Simulation summary

1. Ca3LiSbO6 [R-3c]: r2SCAN+U, scaled to measurement energy of Mn⁴⁺'s ²E line from r2SCAN+U 1.77 eV
2. magnesium aluminate spinel: r2SCAN+U, scaled to measurement energy of Mn⁴⁺'s ²E line from r2SCAN+U 1.86 eV